{"compound": "monoclinic Co3 O4", "space_group": "C2/m", "method": "r2SCAN+U+rVV10", "cell volume V [Å³]": 144.5, "number of formula units Z": 2}
{"compound": "orthorhombic Ba1 Cd2 O3", "space_group": "Immm", "method": "DFT-LDA", "cell volume [Å³]": 176.9, "number of formula units Z": 2, "volume per atom [Å³]": 14.74}